DFT results

compound; space group; system; method; remark; result
Ca11(CN2)2N6; P42/mnm; -; r²SCAN; -; "nearest-neighbour bond length d(C–N) 1.23 Å; nearest-neighbour bond length d(Ca–N) 2.30 Å"
K2Ca2BiSb; P4mm; -; r2SCAN shifted to the HSE06 gap + SOC; -; "ordinary index n_o at 589 nm (E ⊥ c) 3.29; n_c(589 nm) 3.24"
Na-ordered P2-NaCo2O4; Pmmn; -; r2SCAN+U; -; volume 11 Å³ per atom
Ta2CTe2; R-3m; -; rVV10; -; "elastic stiffness coefficient c33 61.87 GPa; elastic stiffness coefficient c44 5.61 GPa; ν_VRH 0.306"
η-AuSn4; Ccce; (001) in-plane biaxial strain of +1.6%, no out-of-plane cell relaxation; MACE-MPA-0 (machine-learned potential); -; lowest optical phonon frequency at Γ (imaginary shown as negative) 18.48 cm^-1
tribarium diantimonide (Ba3Sb2); P-3m1; -; r2SCAN+rVV10; -; "average vibrational frequency of the barium atoms 71 cm^-1; average vibrational frequency of the antimony atoms 87 cm^-1"
Na3Np2PuS6; C2/m; -; r²SCAN; -; magnetic moment 1.1 μ_B/atom
gallium phosphide (100)/zinc germanium phosphide (100) stack, lattice match 3; -; -; r2SCAN+rVV10 with HSE06 band edges; not checked against measurements; "band offset VBM(GaP) − VBM(ZnGeP2) -0.11 eV; band offset CBM(GaP) − CBM(ZnGeP2) 0.24 eV"